Li₂PO₂N (Cmc2₁) was studied in r²SCAN, where its largest n³r divided by the dielectric constant along the field equals 0.35 pm/V.